scheelite EuO<sub>4</sub>V; r2SCAN meta-GGA; square root of the per-axis mean-square displacement (MSD) of Eu at 0 K: 0.032 angstrom; square root of the per-axis mean-square displacement (MSD) of V at 0 K: 0.037 angstrom; square root of the per-axis mean-square displacement (MSD) of O at 0 K: 0.058 angstrom
tetragonal magnesium indium aluminum selenide MgInAlSe<sub>4</sub> (I-4); r2SCAN+rVV10; energy above the ground-state hull: 4 meV/atom; E<sub>coh</sub>: 3.75 eV per atom; calculated density: 4.25 g cm⁻³
monoclinic C<sub>2</sub>H<sub>6</sub>Zn (P2<sub>1</sub>/c), pressurized to 2 GPa; HSE12; calculated energy band gap: 5.70 eV
monoclinic BiCoO<sub>5</sub>P (P2<sub>1</sub>/c); r2SCAN+U; 44 component of the elastic stiffness tensor in Voigt notation: 50.8 GPa; 55 component of the elastic stiffness tensor in Voigt notation: 55.3 GPa; 66 component of the elastic stiffness tensor in Voigt notation: 33.0 GPa; 15 component of the elastic stiffness tensor in Voigt notation: 0.5 GPa; 25 component of the elastic stiffness tensor in Voigt notation: -6.9 GPa; 35 component of the elastic stiffness tensor in Voigt notation: -13.4 GPa